Computed values

Compound  Symmetry  Functional  Remark  Result
Ca<sub>5</sub>Sr<sub>2</sub>N<sub>10</sub>  C2/m  r2SCAN  -  unit cell volume (Z = 2) 507.3 Å³
Ti3RhCo2Ir6  P2/m  HSE12s  -  conventional cell volume 160.4 Å³; number of atoms in the cell 12
AgHBrF  Cmc2<sub>1</sub>  r2SCAN+rVV10  -  unit cell volume (Z = 4) 275.4 Å³; volume per atom 17.21 Å³
La<sub>4</sub>O<sub>5</sub>  P-3m1  r2SCAN+rVV10  -  unit cell volume 173.8 Å³; number of atoms in the cell 9; volume per atom 19.31 Å³
Cd<sub>2</sub>SnSiBi<sub>4</sub>  I-42m  r2SCAN+SOC  -  unit cell volume (16 atoms) 582.1 Å³; volume per atom 36.38 Å³
Hf<sub>5</sub>Sb<sub>4</sub>  P6<sub>3</sub>/mcm  HSE06  -  conventional cell volume 388.2 Å³; number of atoms in the cell 18
2H-zinc monosulfide  -  MS-PBEl  -  unit cell volume 80.02 Å³; number of atoms in the cell 4; volume per atom 20.00 Å³
HgBe<sub>3</sub>Se<sub>4</sub>  P-43m  PBE0  -  unit cell volume 158.8 Å³; number of formula units Z 1
Bi<sub>4</sub>Al<sub>4</sub>Sc  P2/m  r2SCAN+rVV10  -  conventional cell volume (72 atoms) 1846 Å³; volume per atom 25.64 Å³
RbZnSnCl5  C2/c  r2SCAN+rVV10  -  cell volume 971.2 Å³; number of atoms in the cell 32
Pb<sub>3</sub>SSe<sub>2</sub>  C2/c  optB88-vdW  -  unit cell volume 707.5 Å³; number of formula units Z 4
ilmenite cadmium metatitanate  -  r2SCAN  -  cell volume (hexagonal axes, 30 atoms) 354.6 Å³
wolframite-type gallium orthotantalate  P2/c  HSE06  -  conventional cell volume (12 atoms) 127.1 Å³; volume per atom 10.59 Å³
ZnCdSSe  Cm  PET-MAD-S 1.6 (machine-learned potential)  -  unit cell volume 383.6 Å³; number of atoms in the cell 16
Al<sub>6</sub>C<sub>3</sub>N<sub>2</sub>  R-3m  HSE06  -  unit cell volume (hexagonal axes) 356.1 Å³; number of formula units Z 3
La3AlC  R3m  r2SCAN  -  unit cell volume (hexagonal axes, Z = 3) 426.3 Å³; volume per atom 28.42 Å³
BaSnHf2O6  P4/mmm  LAK  -  volume of the unit cell (10 atoms) 144.9 Å³
Sc<sub>2</sub>GeS  R-3m  PBEsol  -  unit cell volume (hexagonal axes, 12 atoms) 223.7 Å³
Al<sub>2</sub>CuTa  I4/mmm  PET-OMat-S (machine-learned potential)  -  volume of the unit cell (Z = 2) 123.8 Å³; volume per atom 15.48 Å³
PbBrCl (lead bromide chloride)  P2<sub>1</sub>/m  rVV10  -  unit cell volume 189.1 Å³; number of atoms in the cell 6
BSbO<sub>4</sub>  P6<sub>4</sub>22  MACE-MPA-0 (machine-learned potential)  -  conventional cell volume 267.6 Å³; number of formula units Z 3
InB3N4  Cm  GFN1-xTB (tight binding)  doubtful: it relaxed to a cell whose proportions differ from the given one's by over 8%  unit cell volume (Z = 2) 192.6 Å³
ZnBaOTe  Cmcm  PBEsol  -  cell volume V 363.8 Å³; number of formula units Z 4
Sc<sub>2</sub>PBi  P6<sub>3</sub>/mmc  PET-OMAD-S (machine-learned potential)  -  unit cell volume (Z = 2) 173.5 Å³; volume per atom 21.69 Å³